First-principles data

Cu2TiSc3 [P4mm]
functional: r²SCAN
wavelength (dip in reflectance): 390 nm
reflectance (dip in reflectance): 35 %

Sn2Rh8Ti [Immm]
functional: r²SCAN
wavelength (dip in reflectance): 550 nm
reflectance (dip in reflectance): 62 %

AlHfNi2 [P63/mmc]
functional: r²SCAN
wavelength (dip in reflectance): 600 nm
reflectance (dip in reflectance): 40 %

Sc2RhCu [Fm-3m]
functional: r²SCAN
wavelength (dip in reflectance): 470 nm
reflectance (dip in reflectance): 30 %

C54 TiSi2 [Fddd]
functional: r²SCAN
wavelength (dip in reflectance): 430 nm
reflectance (dip in reflectance): 45 %

Ni3Au2Sn2 [R-3m]
functional: r²SCAN
wavelength (dip in reflectance): 440 nm
reflectance (dip in reflectance): 43 %

LaAgIn6 [P4/mmm]
functional: r²SCAN
wavelength (dip in reflectance): 620 nm
reflectance (dip in reflectance): 63 %

RhCr5 [Cmmm]
functional: r²SCAN
wavelength (dip in reflectance): 400 nm
reflectance (dip in reflectance): 49 %

CaK8Se6 [I-42m]
functional: r2SCAN+rVV10
wavelength (dip in reflectance): 540 nm
reflectance (dip in reflectance): 8 %

In5AgZr4 [P4/mmm]
functional: r²SCAN
wavelength (dip in reflectance): 550 nm
reflectance (dip in reflectance): 49 %

BaAgBi2 [P4/nmm]
functional: r2SCAN+rVV10
wavelength (dip in reflectance): 550 nm
reflectance (dip in reflectance): 17 %

ordered TiIrCuGa0.5Al0.5 [P-4m2]
functional: r²SCAN
wavelength (dip in reflectance): 460 nm
reflectance (dip in reflectance): 43 %